Simulation summary

* Li2MgIrSi [R3m]: phonons alone in PBEsol, at 300 K electronic mean free path ℓ at room temperature 18.8 nm
* PdBe4Zn [F-43m, cubic]: phonons alone in PBEsol, at 300 K electronic mean free path ℓ at room temperature 17.1 nm
* TcRh5 [P4/mmm]: phonons alone in PBEsol, at 300 K electronic mean free path ℓ at room temperature 6.4 nm
* Y2Zn3Sn [P3m1, trigonal]: phonons alone in PBEsol, at 300 K electronic mean free path ℓ at room temperature 17.8 nm